compound	space group	system	functional	remark	formation energy E$_{f}$ of the defect with charge +1 for a Fermi level at the top of the valence band [eV]
tetragonal NaI$_{3}$O$_{8}$	#81	$\mathrm{Na_{i}}$, in equilibrium with the phases into which the crystal would decompose	r2SCAN with HSE06 band edges	further charges may be stable	-0.97